r2SCAN+U gives MnZnF₄ (C2/c) a normalized volume derivative of the magnetic moment, (V/M)(dM/dV) of 0.08 and a bulk modulus (K) of 63.1 GPa.